Crystal & Space group & Functional & Result \\
\hline
monoclinic ZnAl$_2$Se$_2$S$_2$ & C2 & r²SCAN & S 3p-band center vs. VBM (occupied states) -2.58 eV \\
AsK₂LiS₄ & No. 70 & r²SCAN+rVV10 & S 3p-band center vs. VBM (occupied states) -1.76 eV \\
orthorhombic AgPbI$_3$ & Cmc2$_1$ & r²SCAN+rVV10 & I 5p-band center vs. VBM (occupied states) -1.79 eV \\
orthorhombic SrAg$_2$SnSe$_4$ & I222 & r²SCAN+rVV10 & Se 4p-band center vs. VBM (occupied states) -3.72 eV \\
cubic Fr$_2$AuSbCl$_6$ & Fm-3m & r²SCAN+rVV10 & Cl 3p-band center vs. VBM (occupied states) -3.85 eV \\
orthorhombic CsAgNpSe$_3$ & Cmcm & r²SCAN+rVV10 & Np 5f-band center vs. VBM (occupied states) -0.83 eV; occupation n_4p per Se atom 4.6; Se 4p-band center vs. VBM (occupied states) -2.02 eV \\
monoclinic KCaSnCl$_5$ & C2/c & r²SCAN+rVV10 & Cl 3p-band center vs. VBM (occupied states) -2.44 eV \\
rhombohedral K$_3$Na$_3$SnI$_8$ & R-3m & r²SCAN+rVV10 & I 5p-band center vs. VBM (occupied states) -1.67 eV \\
orthorhombic Ba$_5$Ga$_4$Se$_{10}$ & Fmm2 & r²SCAN+rVV10 & Se 4p-band center vs. VBM (occupied states) -1.81 eV \\